Computed values

Compound, Space group, lab value, Method, Result
cubic NbPtCu4, #216, -, r2SCAN, E_hull 45 meV atom⁻¹; cohesive energy E_c 4.81 eV atom⁻¹; density of states at the Fermi energy 0.65 per eV per atom; γ_band 9.24 mJ/(mol K²); mass density 11.68 g/cm^3; formation energy E_f calculated with spin–orbit coupling (SOC) -0.188 eV atom⁻¹
tetragonal Cr2Pd9Zn, #123, -, r2SCAN, E_hull 11 meV atom⁻¹; cohesive energy E_c 4.00 eV atom⁻¹; density of states at the Fermi energy 1.18 per eV per atom; γ_band 33.5 mJ/(mol K²); mass density 10.64 g/cm^3
TiRh2Cd, P4/mmm, -, r2SCAN, E_hull 0.0 meV atom⁻¹; cohesive energy E_c 4.83 eV atom⁻¹; density of states at the Fermi energy 0.17 per eV per atom; γ_band 1.64 mJ/(mol K²); mass density 9.83 g/cm^3
hexagonal AlTi4N3, #194, Sommerfeld coefficient 8.08 mJ/(mol K²), r2SCAN, electron–phonon coupling constant λ 0.12; relative contribution of the three lowest phonon branches to λ 10 %; SC transition temperature (Tc) 0.00 K; superconducting critical temperature T_c (anisotropic calculation) 0.00 K; renormalized Sommerfeld coefficient γ_0(1 + λ_ep) 2.8 mJ/(K² mol of formula units); N_↑(E_F) + N_↓(E_F) 0.13 per eV per atom